DFT results

r2SCAN gives AlGa4Pd (space group I4/mcm, no. 140) an elastic constant (C11) of 162 GPa, an elastic constant (C12) of 43.0 GPa, an elastic constant (C13) of 56.4 GPa, an elastic constant (C33) of 218 GPa, an elastic constant (C44) of 40.9 GPa and an elastic constant (C66) of 48.4 GPa.